PBEsol+DMFT predicts that MnFe2Co3 (P2/m, monoclinic) has an electronic heat capacity coefficient γ of 49.392 mJ/(mol K²). PBEsol+DMFT predicts that Pd5Ni2Sb (I4/mmm, tetragonal) has an electronic heat capacity coefficient γ of 109.52 mJ/(mol K²). PBEsol+DMFT predicts that PtTi (P2_13, cubic) has an electronic heat capacity coefficient γ of 8.690 mJ/(mol K²). PBEsol+DMFT predicts that the MgLaPd2Ge2 (10-10) surface (P-3m1, trigonal) (slab thickness = 3.7 Å) has an electronic heat capacity coefficient γ of 6.828 mJ/(mol K²). PBEsol+DMFT gives Pt2Pd3 (I4/mmm, tetragonal) (+1.5% biaxial strain parallel to (110), zero out-of-plane strain) an electronic heat capacity coefficient γ of 23.680 mJ/(mol K²). PBEsol+DMFT gives Rh3Pt4 (Fmmm) an electronic heat capacity coefficient γ of 35.175 mJ/(mol K²). PBEsol+DMFT predicts that B2 MnV has an electronic heat capacity coefficient γ of 1.746 mJ/(mol K²). PBEsol+DMFT gives V4MgC2Sb (P-6m2, hexagonal) an electronic heat capacity coefficient γ of 21.928 mJ/(mol K²).